Computed values

Q: What does r²SCAN + SOC give for triclinic C14H14ClNO6 (space group No. 2)?
A: The spin splitting ΔE_VB is 0.00 meV, the k-linear spin-splitting coefficient of the valence band is 0.00 eV Å, the conduction band spin-splitting energy is 0.00 meV and the spin-splitting parameter α of the conduction band is 0.00 eV Å.

Q: What does r²SCAN + SOC give for tetragonal copper tantalum vanadium sulfide Cu6TaVS8 (space group No. 115)?
A: The spin splitting ΔE_VB is 0.00 meV and the conduction band spin-splitting energy is 0.00 meV.

Task: estimate the r²SCAN + SOC result for Cs3La3HfS8 (space group R-3m).
Answer: spin splitting ΔE_VB 0.00 meV, k-linear spin-splitting coefficient of the valence band 0.00 eV Å, conduction band spin-splitting energy 0.00 meV and spin-splitting parameter α of the conduction band 0.00 eV Å

Q: What does r²SCAN + SOC give for CsKCaF4 (space group I4mm)?
A: The spin splitting ΔE_VB is 28 meV and the conduction band spin-splitting energy is 0.00 meV.

Q: What does r²SCAN + SOC give for orthorhombic ordered Ba1.5Ca1.5CrN4 (space group No. 19)?
A: The spin splitting ΔE_VB is 9 meV, the k-linear spin-splitting coefficient of the valence band is 0.09 eV Å and the conduction band spin-splitting energy is 3 meV.

Q: What does r²SCAN + SOC give for trigonal ordered Rb1.5Li0.5CrO4 (space group No. 164)?
A: The spin splitting ΔE_VB is 0.00 meV, the k-linear spin-splitting coefficient of the valence band is 0.00 eV Å, the conduction band spin-splitting energy is 0.00 meV and the spin-splitting parameter α of the conduction band is 0.00 eV Å.

Task: estimate the r²SCAN + SOC result for rhombohedral BaCa6O(PO4)4 (space group No. 166).
Answer: spin splitting ΔE_VB 0.00 meV, k-linear spin-splitting coefficient of the valence band 0.00 eV Å, conduction band spin-splitting energy 0.00 meV and spin-splitting parameter α of the conduction band 0.00 eV Å

Q: What does r²SCAN + SOC give for monoclinic ScPSe4 (space group No. 12)?
A: The spin splitting ΔE_VB is 0.00 meV, the k-linear spin-splitting coefficient of the valence band is 0.00 eV Å, the conduction band spin-splitting energy is 0.00 meV and the spin-splitting parameter α of the conduction band is 0.00 eV Å.

Task: estimate the r²SCAN + SOC result for orthorhombic strontium phosphide Sr3P4 (space group No. 43).
Answer: spin splitting ΔE_VB 0.00 meV and conduction band spin-splitting energy 0.00 meV

Q: What does r²SCAN + SOC give for cubic Sr(AsF6)2 (space group No. 221)?
A: The spin splitting ΔE_VB is 0.00 meV, the k-linear spin-splitting coefficient of the valence band is 0.00 eV Å, the conduction band spin-splitting energy is 0.00 meV and the spin-splitting parameter α of the conduction band is 0.00 eV Å.

Q: What does r²SCAN + SOC give for monoclinic K2Zn2TeO6 (space group No. 12)?
A: The spin splitting ΔE_VB is 0.00 meV, the k-linear spin-splitting coefficient of the valence band is 0.00 eV Å, the conduction band spin-splitting energy is 0.00 meV and the spin-splitting parameter α of the conduction band is 0.00 eV Å.

Q: What does r²SCAN + SOC give for orthorhombic BiSeBr (space group No. 62)?
A: The spin splitting ΔE_VB is 0.00 meV, the k-linear spin-splitting coefficient of the valence band is 0.00 eV Å, the conduction band spin-splitting energy is 0.00 meV and the spin-splitting parameter α of the conduction band is 0.00 eV Å.